Simulation summary

Formula & Symmetry & Functional & Result \\
\hline
Ni$_4$SiTi$_3$ & No. 6 & DFT (PBEsol) & unit cell volume 100.4 Å³; number of formula units Z 1 \\
Cu$_4$Cd$_2$SiGeS$_8$ & No. 6 & r2SCAN+rVV10 & unit cell volume 307.2 Å³; number of formula units Z 1 \\
TiMoN$_2$ & No. 194 & PET-OMAD-S (machine-learned potential) & unit cell volume (Z = 2) 76.56 Å³ \\
V$_3$Mn$_3$Fe$_4$Si$_2$C$_2$ & No. 216 & DFT (r2SCAN) & unit cell volume (112 atoms) 1217 Å³ \\